DFT results

| Compound | Symmetry | Theory | Result |
|---|---|---|---|
| AlS (aluminum monosulfide) | R3m, No. 160 | rev-vdW-DF2 | cell volume (hexagonal axes) 261.7 Å³; number of formula units Z 6 |
| Pb2In2S5 | C2/m, No. 12 | r2SCAN meta-GGA | cell volume (Z = 2) 458.3 Å³; volume per atom 25.46 Å³ |